Computed values

| formula | symmetry | functional | result |
|---|---|---|---|
| Fe$_3$Sn$_4$ | C2/m, #12 | r2SCAN | conventional cell volume 266.7 Å³; number of atoms in the cell 14 |
| LaPt$_5$Al$_2$ | I4/mmm, #139 | optB88-vdW | conventional cell volume (Z = 2) 272.9 Å³ |
| SbRh$_3$ | Pm$\bar{3}$m, #221 | AM05 | conventional cell volume 59.91 Å³; number of formula units Z 1; volume per atom 14.98 Å³ |
| Y$_3$Pd$_2$In$_3$ | P$\bar{6}$2m, #189 | rMS-RPBEl | conventional cell volume (Z = 1) 188.4 Å³; volume per atom 23.55 Å³ |